{"formula": "Hf2CN", "sg": "P4/mmm", "xc": "LDA", "conventional cell volume [Å³]": 46.23, "number of atoms in the cell": 4, "volume per atom [Å³]": 11.56}